Simulation summary

According to PBE+D3, ordered Cd0.5Mg0.25Zn0.25S [P222_1, #17] has a volume of the unit cell of 371.9 Å³ and a number of atoms in the cell of 16.

According to DFT-PBEsol, Sc4FeCo [I422, #97] has a volume of the unit cell of 213.9 Å³ and a number of formula units Z of 2.

According to r2SCAN+rVV10, AgCu2AsO4 [Cc, #9] has a volume of the unit cell of 412.8 Å³ and a number of atoms in the cell of 32.

At the DFT-r2SCAN level, (NH4)3Ta3Cl10 [R-3m, #166] shows a volume of the unit cell (hexagonal axes, 168 atoms) of 2925 Å³.